Simulation summary

Within r2SCAN, Zr$_{5}$CrSb$_{2}$ (I4/mcm) (remark: With all its spins parallel, the crystal lies 79 meV per spin above this order in r2SCAN, which is far less than in the model. So its spins don't follow the model, and none of these values can be relied on) is found to have a slowest magnon speed of 27 km/s.